Computed values

Formula; Symmetry; Theory; Remark; Result
MoSrO₄; Cmcm, #63; r2SCAN shifted to the HSE06 gap; -; "lowest photon energy with direct absorption coefficient α_dir ≥ 1 μm⁻¹ 5.59 eV; theoretical offset of the absorption onset above the band gap 0.13 eV; lowest photon energy with direct absorption coefficient α_dir ≥ 10 μm⁻¹ 5.75 eV; direct absorption coefficient at 589 nm 0.00 per μm; theoretical maximum power conversion efficiency of a 0.5 μm thick solar cell from direct absorption 0.0 %"
Li2TlYBr6; R3; r2SCAN shifted to the HSE06 gap + SOC; -; "lowest photon energy with direct absorption coefficient α_dir ≥ 1 μm⁻¹ 4.43 eV; theoretical offset of the absorption onset above the band gap 0.05 eV; lowest photon energy with direct absorption coefficient α_dir ≥ 10 μm⁻¹ 4.59 eV; direct absorption coefficient at 589 nm 0.00 per μm; theoretical maximum power conversion efficiency of a 0.5 μm thick solar cell from direct absorption 0.0 %"
FrBiS₂O₈; R3̄, #148; r2SCAN shifted to the HSE06 gap; -; "lowest photon energy with direct absorption coefficient α_dir ≥ 1 μm⁻¹ 5.96 eV; theoretical offset of the absorption onset above the band gap 0.04 eV; lowest photon energy with direct absorption coefficient α_dir ≥ 10 μm⁻¹ 6.09 eV; direct absorption coefficient at 589 nm 0.00 per μm; theoretical maximum power conversion efficiency of a 0.5 μm thick solar cell from direct absorption 0.0 %"
V₂MnFr₂O₆Br₂; Cmm2, #35; r2SCAN+U shifted to the HSE06 gap; -; "lowest photon energy with direct absorption coefficient α_dir ≥ 1 μm⁻¹ 3.23 eV; theoretical offset of the absorption onset above the band gap 0.03 eV; lowest photon energy with direct absorption coefficient α_dir ≥ 10 μm⁻¹ 4.56 eV; direct absorption coefficient at 589 nm 0.00 per μm; theoretical maximum power conversion efficiency of a 0.5 μm thick solar cell from direct absorption 2.2 %"
ZnTl₂CsCl₅; I4/mcm, #140; r2SCAN+rVV10 shifted to the HSE06 gap; -; "lowest photon energy with direct absorption coefficient α_dir ≥ 1 μm⁻¹ 4.50 eV; theoretical offset of the absorption onset above the band gap 0.12 eV; lowest photon energy with direct absorption coefficient α_dir ≥ 10 μm⁻¹ 5.01 eV; direct absorption coefficient at 589 nm 0.00 per μm; theoretical maximum power conversion efficiency of a 0.5 μm thick solar cell from direct absorption 0.0 %"
C₇H₆ClNO₃S; P2₁/c, #14; r2SCAN+rVV10 shifted to the HSE06 gap; -; "lowest photon energy with direct absorption coefficient α_dir ≥ 1 μm⁻¹ 2.98 eV; theoretical offset of the absorption onset above the band gap 0.05 eV; lowest photon energy with direct absorption coefficient α_dir ≥ 10 μm⁻¹ 3.31 eV; direct absorption coefficient at 589 nm 0.00 per μm; theoretical maximum power conversion efficiency of a 0.5 μm thick solar cell from direct absorption 4.4 %"
SrBiMnSbO6; Pc; r2SCAN+U shifted to the HSE06 gap; -; "lowest photon energy with direct absorption coefficient α_dir ≥ 1 μm⁻¹ 3.90 eV; theoretical offset of the absorption onset above the band gap 0.19 eV; lowest photon energy with direct absorption coefficient α_dir ≥ 10 μm⁻¹ 4.18 eV; direct absorption coefficient at 589 nm 0.00 per μm; theoretical maximum power conversion efficiency of a 0.5 μm thick solar cell from direct absorption 0.1 %"
NaCaHoH6; P-6; r2SCAN shifted to the HSE06 gap; 4f levels left out; "lowest photon energy with direct absorption coefficient α_dir ≥ 1 μm⁻¹ 4.74 eV; theoretical offset of the absorption onset above the band gap 0.52 eV; lowest photon energy with direct absorption coefficient α_dir ≥ 10 μm⁻¹ 4.78 eV; direct absorption coefficient at 589 nm 0.00 per μm; theoretical maximum power conversion efficiency of a 0.5 μm thick solar cell from direct absorption 0.0 %"
AgCO₂N₃; Pbcm, #57; r2SCAN shifted to the HSE06 gap; -; "lowest photon energy with direct absorption coefficient α_dir ≥ 1 μm⁻¹ 4.06 eV; theoretical offset of the absorption onset above the band gap 0.07 eV; lowest photon energy with direct absorption coefficient α_dir ≥ 10 μm⁻¹ 4.62 eV; direct absorption coefficient at 589 nm 0.00 per μm; theoretical maximum power conversion efficiency of a 0.5 μm thick solar cell from direct absorption 0.0 %"
ScCuF₅; C2/c, #15; r2SCAN shifted to the HSE06 gap; -; "lowest photon energy with direct absorption coefficient α_dir ≥ 1 μm⁻¹ 5.22 eV; theoretical offset of the absorption onset above the band gap 0.06 eV; lowest photon energy with direct absorption coefficient α_dir ≥ 10 μm⁻¹ 6.22 eV; direct absorption coefficient at 589 nm 0.00 per μm; theoretical maximum power conversion efficiency of a 0.5 μm thick solar cell from direct absorption 0.0 %"
SrPS4; P-1; r2SCAN+rVV10 shifted to the HSE06 gap; -; "lowest photon energy with direct absorption coefficient α_dir ≥ 1 μm⁻¹ 3.53 eV; theoretical offset of the absorption onset above the band gap 0.46 eV; direct absorption coefficient at 589 nm 0.00 per μm"
RbKGeS3; C2/m; r2SCAN+rVV10 shifted to the HSE06 gap; -; "lowest photon energy with direct absorption coefficient α_dir ≥ 1 μm⁻¹ 3.66 eV; theoretical offset of the absorption onset above the band gap 0.37 eV; lowest photon energy with direct absorption coefficient α_dir ≥ 10 μm⁻¹ 4.41 eV; direct absorption coefficient at 589 nm 0.00 per μm; theoretical maximum power conversion efficiency of a 0.5 μm thick solar cell from direct absorption 0.6 %"
CrNiO₄; C2/m, #12; r2SCAN+U shifted to the HSE06 gap; -; "lowest photon energy with direct absorption coefficient α_dir ≥ 1 μm⁻¹ 3.39 eV; theoretical offset of the absorption onset above the band gap 0.20 eV; lowest photon energy with direct absorption coefficient α_dir ≥ 10 μm⁻¹ 3.58 eV; direct absorption coefficient at 589 nm 0.00 per μm; theoretical maximum power conversion efficiency of a 0.5 μm thick solar cell from direct absorption 1.7 %"
ScY₂Rb₃S₆; C2/m, #12; r2SCAN+rVV10 shifted to the HSE06 gap; -; "lowest photon energy with direct absorption coefficient α_dir ≥ 1 μm⁻¹ 3.83 eV; theoretical offset of the absorption onset above the band gap 0.75 eV; lowest photon energy with direct absorption coefficient α_dir ≥ 10 μm⁻¹ 3.91 eV; direct absorption coefficient at 589 nm 0.00 per μm; theoretical maximum power conversion efficiency of a 0.5 μm thick solar cell from direct absorption 0.2 %"
AuSr₂O₂Cl; R3̄m, #166; r2SCAN shifted to the HSE06 gap; -; "lowest photon energy with direct absorption coefficient α_dir ≥ 1 μm⁻¹ 4.13 eV; theoretical offset of the absorption onset above the band gap 0.23 eV; lowest photon energy with direct absorption coefficient α_dir ≥ 10 μm⁻¹ 4.76 eV; direct absorption coefficient at 589 nm 0.00 per μm; theoretical maximum power conversion efficiency of a 0.5 μm thick solar cell from direct absorption 0.0 %"
C₉H₁₈N₂O₄; P2₁, #4; r2SCAN+rVV10 shifted to the HSE06 gap; -; "lowest photon energy with direct absorption coefficient α_dir ≥ 1 μm⁻¹ 6.38 eV; theoretical offset of the absorption onset above the band gap 0.20 eV; lowest photon energy with direct absorption coefficient α_dir ≥ 10 μm⁻¹ 6.48 eV; direct absorption coefficient at 589 nm 0.00 per μm; theoretical maximum power conversion efficiency of a 0.5 μm thick solar cell from direct absorption 0.0 %"